DFT results

Compound & Symmetry & Theory & Result \\
\hline
monoclinic Br2 Ge3 La3 & C2/m & r²SCAN+rVV10 & elastic constant (C11) 101 GPa; elastic constant (C12) 42.9 GPa; elastic constant (C13) 33.3 GPa; elastic constant (C22) 101 GPa; elastic constant (C23) 44.7 GPa; elastic constant (C33) 104 GPa \\
monoclinic Hf1 N6 Ti5 & C2/m & DFT (r2SCAN) & elastic constant (C46) 26.4 GPa \\
hexagonal Al3 Co1 Sn2 Zr3 & P$\bar{6}$2m & DFT (r2SCAN) & elastic constant (C11) 174 GPa; elastic constant (C12) 81.8 GPa; elastic constant (C13) 71.0 GPa; elastic constant (C33) 202 GPa; elastic constant (C44) 88.5 GPa \\
Fe2Pd3 & I4/mmm & DFT (r2SCAN) & elastic constant (C11) 291 GPa; elastic constant (C12) 94.9 GPa; elastic constant (C13) 146 GPa; elastic constant (C33) 252 GPa; elastic constant (C44) 85.9 GPa; elastic constant (C66) 34.6 GPa \\
tetragonal Ga1 Pt2 Y1 Zn1 & I$\bar{4}$m2 & DFT (r2SCAN) & elastic constant (C11) 144 GPa; elastic constant (C12) 112 GPa; elastic constant (C13) 127 GPa; elastic constant (C33) 198 GPa; elastic constant (C44) 37.3 GPa; elastic constant (C66) 39.2 GPa \\
VRhPt4 & Cmc21 & DFT (r2SCAN) & elastic constant (C44) 131 GPa; elastic constant (C55) 155 GPa; elastic constant (C66) 147 GPa \\
triclinic Ag1 Mg1 O4 P1 & P$\bar{1}$ & DFT (r2SCAN) & elastic constant (C44) 40.1 GPa; elastic constant (C55) 34.4 GPa; elastic constant (C66) 27.7 GPa; elastic constant (C14) 10.0 GPa; elastic constant (C15) -9.2 GPa; elastic constant (C16) 20.6 GPa \\
La6SnS5 & C2/m & r²SCAN+rVV10 & elastic constant (C46) 26.9 GPa \\
tetragonal Ba1 Pd1 Te1 & I4$_{1}$md & r²SCAN+rVV10 and r²SCAN & elastic constant (C11) 93.5 GPa; elastic constant (C12) 33.3 GPa; elastic constant (C13) 43.4 GPa; elastic constant (C33) 113 GPa; elastic constant (C44) 21.7 GPa; elastic constant (C66) 25.2 GPa \\
BaSrZn4 & Imm2 & DFT (r2SCAN) & elastic constant (C44) 12.1 GPa; elastic constant (C55) 10.5 GPa; elastic constant (C66) 5.3 GPa \\
monoclinic Ge1 La2 Pt1 & P2$_{1}$/m & DFT (r2SCAN) & elastic constant (C44) 33.2 GPa; elastic constant (C55) 22.7 GPa; elastic constant (C66) 35.0 GPa; elastic constant (C15) -2.3 GPa; elastic constant (C25) -7.8 GPa; elastic constant (C35) -12.4 GPa \\
monoclinic C$_{18}$H$_{20}$N$_{6}$O$_{10}$ & C2 & r²SCAN+rVV10 & elastic constant (C46) 0.1 GPa \\
orthorhombic C2 Ir1 N7 Sr6 & P2$_{1}$2$_{1}$2 & DFT (r2SCAN) & elastic constant (C44) 20.5 GPa; elastic constant (C55) 26.5 GPa; elastic constant (C66) 32.4 GPa \\
tetragonal Hf1 Ru5 Sc4 & P4/mmm & DFT (r2SCAN) & elastic constant (C11) 299 GPa; elastic constant (C12) 95.6 GPa; elastic constant (C13) 95.4 GPa; elastic constant (C33) 290 GPa; elastic constant (C44) 50.7 GPa; elastic constant (C66) 57.2 GPa \\
Ag2Au3In & Cmmm & DFT (r2SCAN) & elastic constant (C11) 139 GPa; elastic constant (C12) 91.9 GPa; elastic constant (C13) 114 GPa; elastic constant (C22) 138 GPa; elastic constant (C23) 113 GPa; elastic constant (C33) 129 GPa \\
LaZnFeSnO6 & Pc & r²SCAN+U & elastic constant (C11) 290 GPa; elastic constant (C12) 96.1 GPa; elastic constant (C13) 131 GPa; elastic constant (C22) 149 GPa; elastic constant (C23) 127 GPa; elastic constant (C33) 253 GPa \\
triclinic Bi1 Cd1 Sb1 & P1 & r²SCAN+rVV10 & elastic constant (C24) -1.2 GPa; elastic constant (C25) -0.3 GPa; elastic constant (C26) 4.2 GPa; elastic constant (C34) -2.4 GPa; elastic constant (C35) 0.4 GPa; elastic constant (C36) 0.0 GPa \\
monoclinic potassium bichromate & C2/c & DFT (r2SCAN) & elastic constant (C46) -2.5 GPa \\
rhombohedral Ni3 Pr1 & R$\bar{3}$m & DFT (r2SCAN) & elastic constant (C11) 198 GPa; elastic constant (C12) 110 GPa; elastic constant (C13) 88.3 GPa; elastic constant (C33) 200 GPa; elastic constant (C44) 48.6 GPa; elastic constant (C14) 6.2 GPa \\
monoclinic calcium gluconate & C2 & r²SCAN+rVV10 & elastic constant (C11) 57.6 GPa; elastic constant (C12) 7.6 GPa; elastic constant (C13) 19.3 GPa; elastic constant (C22) 59.0 GPa; elastic constant (C23) 13.7 GPa; elastic constant (C33) 44.4 GPa \\
CaTi4Te8 & R-3m & r²SCAN+rVV10 & elastic constant (C11) 75.9 GPa; elastic constant (C12) 20.5 GPa; elastic constant (C13) 18.1 GPa; elastic constant (C33) 36.7 GPa; elastic constant (C44) 17.3 GPa; elastic constant (C14) -7.9 GPa \\
monoclinic C$_{8}$H$_{10}$Cl$_{2}$O$_{4}$Pb$_{2}$ & P2$_{1}$/c & r²SCAN+rVV10 & elastic constant (C46) 1.6 GPa \\
hexagonal Pd1 Si2 Y3 Zn3 & P$\bar{6}$2m & DFT (r2SCAN) & elastic constant (C11) 139 GPa; elastic constant (C12) 38.0 GPa; elastic constant (C13) 87.6 GPa; elastic constant (C33) 146 GPa; elastic constant (C44) 80.0 GPa \\
orthorhombic Ba4 Nb4 O11 & Cmmm & DFT (r2SCAN) & elastic constant (C11) 340 GPa; elastic constant (C12) 87.0 GPa; elastic constant (C13) 113 GPa; elastic constant (C22) 232 GPa; elastic constant (C23) 83.9 GPa; elastic constant (C33) 338 GPa \\